Calculated properties

PET-OMat-S (machine-learned potential) run on Nb8Ag [I4/mmm] finished: lowest q = 0 optical phonon frequency ν_opt (minus sign if imaginary) = 98.83 cm^-1
HSE06 run on tetragonal MgAu2Al [No. 123] finished: lowest q = 0 optical phonon frequency ν_opt (minus sign if imaginary) = 42.30 cm^-1
r²SCAN+D3(BJ)-ATM run on orthorhombic KTlAgTaSe4 [No. 23] finished: lowest q = 0 optical phonon frequency ν_opt (minus sign if imaginary) = 11.17 cm^-1, ε∞ (isotropic average) = 6.702, n∞ (orientational average) = 2.589
PET-MAD-S 1.6 (machine-learned potential) run on AgSbF6 [R-3], at 6 GPa finished: lowest q = 0 optical phonon frequency ν_opt (minus sign if imaginary) = 74.20 cm^-1
r²SCAN run on MgCd3Te4 [Pmm2], +2.4% shear strain between [001] and [010] finished: lowest q = 0 optical phonon frequency ν_opt (minus sign if imaginary) = 33.82 cm^-1
rVV10 run on tetragonal O [No. 136] finished: lowest q = 0 optical phonon frequency ν_opt (minus sign if imaginary) = -30.82 cm^-1
PBEsol run on monoclinic Cs2Al2P2S [No. 12] finished: lowest q = 0 optical phonon frequency ν_opt (minus sign if imaginary) = 51.95 cm^-1, ε∞ (isotropic average) = 5.934, n∞ (orientational average) = 2.436
r²SCAN run on orthorhombic CoCu5 [No. 65] finished: lowest q = 0 optical phonon frequency ν_opt (minus sign if imaginary) = 158.3 cm^-1